Computed values

Task: estimate the DFT (r2SCAN) result for Gd2Rh2Cd [Immm].
Answer: wavelength at the reflectance minimum 540 nm and reflectivity at the dip wavelength 47 %

Q: What does DFT (r2SCAN) give for W2Ca2N5 [#12]?
A: The wavelength at the reflectance minimum is 510 nm and the reflectivity at the dip wavelength is 21 %.

Q: What does DFT (r2SCAN) give for NiTmP [#194]?
A: The wavelength at the reflectance minimum is 390 nm and the reflectivity at the dip wavelength is 27 %.

Task: estimate the DFT (r2SCAN) result for AgPt4La2As3 [#115].
Answer: wavelength at the reflectance minimum 480 nm and reflectivity at the dip wavelength 44 %

Q: What does DFT (r2SCAN) give for In3Ca4Ge [#123]?
A: The wavelength at the reflectance minimum is 460 nm and the reflectivity at the dip wavelength is 49 %.

Q: What does DFT (r2SCAN) give for InZn5Sc2 [#63]?
A: The wavelength at the reflectance minimum is 470 nm and the reflectivity at the dip wavelength is 42 %.

Task: estimate the DFT (r2SCAN) result for BiPd2Ca5 [#140].
Answer: wavelength at the reflectance minimum 420 nm and reflectivity at the dip wavelength 38 %

Task: estimate the DFT (r2SCAN) result for Ga4Cu2Y3 [#12].
Answer: wavelength at the reflectance minimum 420 nm and reflectivity at the dip wavelength 39 %

Task: estimate the DFT (r2SCAN) result for ZnBaSi [#194].
Answer: wavelength at the reflectance minimum 540 nm and reflectivity at the dip wavelength 31 %

Q: What does DFT (r2SCAN) give for Al5GaZr2 [#55]?
A: The wavelength at the reflectance minimum is 560 nm and the reflectivity at the dip wavelength is 44 %.

Q: What does DFT (r2SCAN) give for GaMoNbC [#186]?
A: The wavelength at the reflectance minimum is 570 nm and the reflectivity at the dip wavelength is 44 %.

Q: What does DFT (r2SCAN) give for LaInGe2 [P42mc]?
A: The wavelength at the reflectance minimum is 510 nm and the reflectivity at the dip wavelength is 53 %.

Task: estimate the DFT (r2SCAN) result for AuMn3N [#221].
Answer: wavelength at the reflectance minimum 490 nm and reflectivity at the dip wavelength 41 %

Q: What does DFT (r2SCAN) give for Au3Sr2P [#25]?
A: The wavelength at the reflectance minimum is 560 nm and the reflectivity at the dip wavelength is 34 %.

Q: What does DFT (r2SCAN) give for Rh6ZrY5 [#71]?
A: The wavelength at the reflectance minimum is 450 nm and the reflectivity at the dip wavelength is 33 %.

Task: estimate the DFT (r2SCAN) result for Mo10Si5P [#97].
Answer: wavelength at the reflectance minimum 540 nm and reflectivity at the dip wavelength 53 %

Q: What does DFT (r2SCAN) give for Sn2Al3AuY3 [#189]?
A: The wavelength at the reflectance minimum is 420 nm and the reflectivity at the dip wavelength is 49 %.

Q: What does DFT (r2SCAN) give for SnMg3N [#221]?
A: The wavelength at the reflectance minimum is 630 nm and the reflectivity at the dip wavelength is 20 %.

Task: estimate the DFT (r2SCAN) result for Sn4Pt2Cr [#166].
Answer: wavelength at the reflectance minimum 630 nm and reflectivity at the dip wavelength 53 %

Q: What does DFT (r2SCAN) give for HfZrMnIr [F-43m]?
A: The wavelength at the reflectance minimum is 630 nm and the reflectivity at the dip wavelength is 50 %.

Task: estimate the DFT (r2SCAN) result for Au6SrGe3 [#146].
Answer: wavelength at the reflectance minimum 670 nm and reflectivity at the dip wavelength 55 %

Q: What does DFT (r2SCAN) give for Sn2PdRuMg2Li2 [#115]?
A: The wavelength at the reflectance minimum is 480 nm and the reflectivity at the dip wavelength is 31 %.

Task: estimate the DFT (r2SCAN) result for Ga2Rh2La [#129].
Answer: wavelength at the reflectance minimum 650 nm and reflectivity at the dip wavelength 52 %

Q: What does DFT (r2SCAN) give for TiNiSi-type SnPtLa?
A: The wavelength at the reflectance minimum is 620 nm and the reflectivity at the dip wavelength is 40 %.